First-principles data

Formula & Symmetry & Theory & Remark & Result \\
\hline
monoclinic C$_{12}$H$_{18}$Au$_2$CuN$_6$ & P2$_1$, #4 & r2SCAN+rVV10 shifted to the HSE06 gap & - & direct absorption onset at α = 1 μm⁻¹ 3.25 eV; calculated blueshift of the absorption onset from the bandgap 0.01 eV; direct absorption onset at α = 10 μm⁻¹ 4.60 eV; direct optical absorption coefficient α at λ = 589 nm 0.00 per μm; theoretical maximum power conversion efficiency of a 0.5 μm thick solar cell from direct absorption 0.8 % \\
orthorhombic Ga$_2$GeO$_5$ & Cmcm, #63 & r2SCAN shifted to the HSE06 gap & - & direct absorption onset at α = 1 μm⁻¹ 5.07 eV; calculated blueshift of the absorption onset from the bandgap 0.52 eV; direct absorption onset at α = 10 μm⁻¹ 5.86 eV; direct optical absorption coefficient α at λ = 589 nm 0.00 per μm; theoretical maximum power conversion efficiency of a 0.5 μm thick solar cell from direct absorption 0.0 % \\
triclinic C$_{15}$H$_{14}$O$_4$S & P$\bar{1}$, #2 & r2SCAN+rVV10 shifted to the HSE06 gap & - & direct absorption onset at α = 1 μm⁻¹ 3.16 eV; calculated blueshift of the absorption onset from the bandgap 0.09 eV; direct absorption onset at α = 10 μm⁻¹ 3.56 eV; direct optical absorption coefficient α at λ = 589 nm 0.00 per μm; theoretical maximum power conversion efficiency of a 0.5 μm thick solar cell from direct absorption 2.7 % \\
monoclinic Rb$_5$I$_3$Br$_2$ & C2/m, #12 & r2SCAN+rVV10 shifted to the HSE06 gap & - & direct absorption onset at α = 1 μm⁻¹ 4.93 eV; calculated blueshift of the absorption onset from the bandgap 0.06 eV; direct absorption onset at α = 10 μm⁻¹ 5.93 eV; direct optical absorption coefficient α at λ = 589 nm 0.00 per μm; theoretical maximum power conversion efficiency of a 0.5 μm thick solar cell from direct absorption 0.0 % \\
trigonal Pb$_2$Rb$_2$Ge$_2$O$_7$ & P$\bar{3}$m1, #164 & r2SCAN shifted to the HSE06 gap & - & direct absorption onset at α = 1 μm⁻¹ 4.46 eV; calculated blueshift of the absorption onset from the bandgap 0.18 eV; direct absorption onset at α = 10 μm⁻¹ 4.60 eV; direct optical absorption coefficient α at λ = 589 nm 0.00 per μm; theoretical maximum power conversion efficiency of a 0.5 μm thick solar cell from direct absorption 0.0 % \\
Co(H2SeO3)2Cl2·2H2O & P21/c & r2SCAN+U+rVV10 shifted to the HSE06 gap & - & direct absorption onset at α = 1 μm⁻¹ 5.26 eV; calculated blueshift of the absorption onset from the bandgap 0.59 eV; direct absorption onset at α = 10 μm⁻¹ 5.34 eV; direct optical absorption coefficient α at λ = 589 nm 0.00 per μm; theoretical maximum power conversion efficiency of a 0.5 μm thick solar cell from direct absorption 0.0 % \\
orthorhombic Bi$_3$RbO$_4$Br$_2$ & Amm2, #38 & r2SCAN shifted to the HSE06 gap+SOC & - & direct absorption onset at α = 1 μm⁻¹ 3.20 eV; calculated blueshift of the absorption onset from the bandgap 0.33 eV; direct absorption onset at α = 10 μm⁻¹ 3.49 eV; direct optical absorption coefficient α at λ = 589 nm 0.00 per μm; theoretical maximum power conversion efficiency of a 0.5 μm thick solar cell from direct absorption 2.4 % \\
colemanite (CaB$_3$O$_4$(OH)$_3$·H$_2$O) & - & r2SCAN shifted to the HSE06 gap & - & direct absorption onset at α = 1 μm⁻¹ 8.02 eV; calculated blueshift of the absorption onset from the bandgap 0.41 eV; direct absorption onset at α = 10 μm⁻¹ 8.99 eV; direct optical absorption coefficient α at λ = 589 nm 0.00 per μm; theoretical maximum power conversion efficiency of a 0.5 μm thick solar cell from direct absorption 0.0 % \\
K$_{3}$TmNb$_{2}$O$_{8}$ & P$\bar{3}$m1 & r2SCAN shifted to the HSE06 gap & 4f levels left out & direct absorption onset at α = 1 μm⁻¹ 6.07 eV; calculated blueshift of the absorption onset from the bandgap 0.09 eV; direct absorption onset at α = 10 μm⁻¹ 6.46 eV; direct optical absorption coefficient α at λ = 589 nm 0.00 per μm; theoretical maximum power conversion efficiency of a 0.5 μm thick solar cell from direct absorption 0.0 % \\
monoclinic Ca$_5$SrBr$_{12}$ & C2/m, #12 & r2SCAN+rVV10 shifted to the HSE06 gap & - & direct absorption onset at α = 1 μm⁻¹ 5.95 eV; calculated blueshift of the absorption onset from the bandgap 0.19 eV; direct absorption onset at α = 10 μm⁻¹ 6.34 eV; direct optical absorption coefficient α at λ = 589 nm 0.00 per μm; theoretical maximum power conversion efficiency of a 0.5 μm thick solar cell from direct absorption 0.0 % \\
trigonal Zn$_2$NaRb$_3$H$_8$ & P$\bar{3}$m1, #164 & r2SCAN shifted to the HSE06 gap & - & direct absorption onset at α = 1 μm⁻¹ 5.36 eV; calculated blueshift of the absorption onset from the bandgap 0.40 eV; direct absorption onset at α = 10 μm⁻¹ 5.62 eV; direct optical absorption coefficient α at λ = 589 nm 0.00 per μm; theoretical maximum power conversion efficiency of a 0.5 μm thick solar cell from direct absorption 0.0 % \\
monoclinic MgAg$_2$Rb$_2$Br$_6$ & C2/m, #12 & r2SCAN+rVV10 shifted to the HSE06 gap & - & direct absorption onset at α = 1 μm⁻¹ 3.48 eV; calculated blueshift of the absorption onset from the bandgap 0.25 eV; direct absorption onset at α = 10 μm⁻¹ 4.49 eV; direct optical absorption coefficient α at λ = 589 nm 0.00 per μm; theoretical maximum power conversion efficiency of a 0.5 μm thick solar cell from direct absorption 1.2 % \\
rhombohedral InErTl$_2$I$_6$ & R3, #146 & r2SCAN+rVV10 shifted to the HSE06 gap & 4f levels left out & direct absorption onset at α = 1 μm⁻¹ 3.30 eV; calculated blueshift of the absorption onset from the bandgap 0.14 eV; direct absorption onset at α = 10 μm⁻¹ 3.42 eV; direct optical absorption coefficient α at λ = 589 nm 0.00 per μm; theoretical maximum power conversion efficiency of a 0.5 μm thick solar cell from direct absorption 2.2 % \\
triclinic TbNaSi$_2$O$_6$ & P$\bar{1}$, #2 & r2SCAN shifted to the HSE06 gap & 4f levels left out & direct absorption onset at α = 1 μm⁻¹ 6.95 eV; calculated blueshift of the absorption onset from the bandgap 0.95 eV; direct absorption onset at α = 10 μm⁻¹ 7.83 eV; direct optical absorption coefficient α at λ = 589 nm 0.00 per μm; theoretical maximum power conversion efficiency of a 0.5 μm thick solar cell from direct absorption 0.0 % \\
LiCdGaF6 & P-31c & r2SCAN shifted to the HSE06 gap & - & direct absorption onset at α = 1 μm⁻¹ 7.38 eV; calculated blueshift of the absorption onset from the bandgap 0.52 eV; direct absorption onset at α = 10 μm⁻¹ 8.00 eV; direct optical absorption coefficient α at λ = 589 nm 0.00 per μm; theoretical maximum power conversion efficiency of a 0.5 μm thick solar cell from direct absorption 0.0 % \\
Na2Ca3NpO6 & C2/m & r2SCAN shifted to the HSE06 gap & - & direct absorption onset at α = 1 μm⁻¹ 3.83 eV; calculated blueshift of the absorption onset from the bandgap 0.10 eV; direct absorption onset at α = 10 μm⁻¹ 6.21 eV; direct optical absorption coefficient α at λ = 589 nm 0.00 per μm; theoretical maximum power conversion efficiency of a 0.5 μm thick solar cell from direct absorption 0.2 % \\
monoclinic InRb$_6$P$_3$S$_{14}$ & C2/c, #15 & r2SCAN+rVV10 shifted to the HSE06 gap & - & direct absorption onset at α = 1 μm⁻¹ 3.13 eV; calculated blueshift of the absorption onset from the bandgap 0.07 eV; direct absorption onset at α = 10 μm⁻¹ 4.15 eV; direct optical absorption coefficient α at λ = 589 nm 0.00 per μm; theoretical maximum power conversion efficiency of a 0.5 μm thick solar cell from direct absorption 3.2 % \\
tetragonal BiCoO3 & P4mm & r2SCAN+U shifted to the HSE06 gap & - & direct absorption onset at α = 1 μm⁻¹ 3.28 eV; calculated blueshift of the absorption onset from the bandgap 0.41 eV; direct absorption onset at α = 10 μm⁻¹ 3.42 eV; direct optical absorption coefficient α at λ = 589 nm 0.00 per μm; theoretical maximum power conversion efficiency of a 0.5 μm thick solar cell from direct absorption 2.1 % \\
Na3PtRh3O8 & R-3m & r2SCAN shifted to the HSE06 gap & - & direct absorption onset at α = 1 μm⁻¹ 3.20 eV; calculated blueshift of the absorption onset from the bandgap 0.05 eV; direct absorption onset at α = 10 μm⁻¹ 3.72 eV; direct optical absorption coefficient α at λ = 589 nm 0.00 per μm; theoretical maximum power conversion efficiency of a 0.5 μm thick solar cell from direct absorption 2.6 % \\
triclinic C$_{14}$H$_{20}$O$_6$ & P$\bar{1}$, #2 & r2SCAN+rVV10 shifted to the HSE06 gap & - & direct absorption onset at α = 1 μm⁻¹ 4.58 eV; calculated blueshift of the absorption onset from the bandgap 0.11 eV; direct absorption onset at α = 10 μm⁻¹ 4.88 eV; direct optical absorption coefficient α at λ = 589 nm 0.00 per μm; theoretical maximum power conversion efficiency of a 0.5 μm thick solar cell from direct absorption 0.0 % \\
K2SnF6·H2O & Fddd & r2SCAN shifted to the HSE06 gap & - & direct absorption onset at α = 1 μm⁻¹ 7.33 eV; calculated blueshift of the absorption onset from the bandgap 0.85 eV; direct absorption onset at α = 10 μm⁻¹ 8.58 eV; direct optical absorption coefficient α at λ = 589 nm 0.00 per μm; theoretical maximum power conversion efficiency of a 0.5 μm thick solar cell from direct absorption 0.0 % \\
C24H12Br2F8N6O2 & P-1 & r2SCAN+rVV10 shifted to the HSE06 gap & - & direct absorption onset at α = 1 μm⁻¹ 2.99 eV; calculated blueshift of the absorption onset from the bandgap 0.00 eV; direct absorption onset at α = 10 μm⁻¹ 3.67 eV; direct optical absorption coefficient α at λ = 589 nm 0.00 per μm; theoretical maximum power conversion efficiency of a 0.5 μm thick solar cell from direct absorption 3.2 % \\
monoclinic V$_2$Zn$_3$Si$_4$O$_{14}$ & C2/c, #15 & r2SCAN+U shifted to the HSE06 gap & - & direct absorption onset at α = 1 μm⁻¹ 3.26 eV; calculated blueshift of the absorption onset from the bandgap 0.24 eV; direct absorption onset at α = 10 μm⁻¹ 3.29 eV; direct optical absorption coefficient α at λ = 589 nm 0.00 per μm; theoretical maximum power conversion efficiency of a 0.5 μm thick solar cell from direct absorption 2.4 % \\
triclinic V$_6$O$_5$F$_{19}$ & P1, #1 & r2SCAN+U+rVV10 shifted to the HSE06 gap & - & direct absorption onset at α = 1 μm⁻¹ 4.03 eV; calculated blueshift of the absorption onset from the bandgap 0.46 eV; direct absorption onset at α = 10 μm⁻¹ 4.10 eV; direct optical absorption coefficient α at λ = 589 nm 0.00 per μm; theoretical maximum power conversion efficiency of a 0.5 μm thick solar cell from direct absorption 0.1 % \\
monoclinic C$_{10}$H$_{22}$O$_2$ & P2$_1$/c, #14 & r2SCAN+rVV10 shifted to the HSE06 gap & - & direct absorption onset at α = 1 μm⁻¹ 7.65 eV; calculated blueshift of the absorption onset from the bandgap 0.14 eV; direct absorption onset at α = 10 μm⁻¹ 8.77 eV; direct optical absorption coefficient α at λ = 589 nm 0.00 per μm; theoretical maximum power conversion efficiency of a 0.5 μm thick solar cell from direct absorption 0.0 % \\
monoclinic Na$_2$KCsI$_4$ & P2/m, #10 & r2SCAN shifted to the HSE06 gap+SOC & - & direct absorption onset at α = 1 μm⁻¹ 4.40 eV; calculated blueshift of the absorption onset from the bandgap 0.05 eV; direct absorption onset at α = 10 μm⁻¹ 5.44 eV; direct optical absorption coefficient α at λ = 589 nm 0.00 per μm; theoretical maximum power conversion efficiency of a 0.5 μm thick solar cell from direct absorption 0.0 % \\
tetragonal Pb$_2$CsIF$_4$ & P4/mmm, #123 & r2SCAN shifted to the HSE06 gap & - & direct absorption onset at α = 1 μm⁻¹ 3.56 eV; calculated blueshift of the absorption onset from the bandgap 0.40 eV; direct absorption onset at α = 10 μm⁻¹ 4.58 eV; direct optical absorption coefficient α at λ = 589 nm 0.00 per μm; theoretical maximum power conversion efficiency of a 0.5 μm thick solar cell from direct absorption 0.9 % \\
α-MnSrO$_3$ & P6$_3$/mmc, #194 & r2SCAN+U shifted to the HSE06 gap & - & direct absorption onset at α = 1 μm⁻¹ 3.81 eV; calculated blueshift of the absorption onset from the bandgap 0.30 eV; direct absorption onset at α = 10 μm⁻¹ 3.96 eV; direct optical absorption coefficient α at λ = 589 nm 0.00 per μm; theoretical maximum power conversion efficiency of a 0.5 μm thick solar cell from direct absorption 0.3 % \\
monoclinic Na$_4$PdP$_2$O$_8$ & C2/m, #12 & r2SCAN shifted to the HSE06 gap & - & direct absorption onset at α = 1 μm⁻¹ 4.20 eV; calculated blueshift of the absorption onset from the bandgap 0.05 eV; direct absorption onset at α = 10 μm⁻¹ 5.44 eV; direct optical absorption coefficient α at λ = 589 nm 0.00 per μm; theoretical maximum power conversion efficiency of a 0.5 μm thick solar cell from direct absorption 0.0 % \\
C10H26Co3N4O20P4 & P-1 & r2SCAN+U+rVV10 shifted to the HSE06 gap & - & direct absorption onset at α = 1 μm⁻¹ 5.07 eV; calculated blueshift of the absorption onset from the bandgap 0.27 eV; direct absorption onset at α = 10 μm⁻¹ 6.13 eV; direct optical absorption coefficient α at λ = 589 nm 0.00 per μm; theoretical maximum power conversion efficiency of a 0.5 μm thick solar cell from direct absorption 0.0 % \\
monoclinic VNp$_2$Cl$_8$ & C2/m, #12 & r2SCAN+U+rVV10 shifted to the HSE06 gap & - & direct absorption onset at α = 1 μm⁻¹ 3.22 eV; calculated blueshift of the absorption onset from the bandgap 0.22 eV; direct optical absorption coefficient α at λ = 589 nm 0.00 per μm; theoretical maximum power conversion efficiency of a 0.5 μm thick solar cell from direct absorption 2.4 % \\
orthorhombic GaBiSrO$_4$ & Cmcm, #63 & r2SCAN shifted to the HSE06 gap+SOC & - & direct absorption onset at α = 1 μm⁻¹ 3.28 eV; calculated blueshift of the absorption onset from the bandgap 0.70 eV; direct absorption onset at α = 10 μm⁻¹ 3.51 eV; direct optical absorption coefficient α at λ = 589 nm 0.00 per μm; theoretical maximum power conversion efficiency of a 0.5 μm thick solar cell from direct absorption 1.9 % \\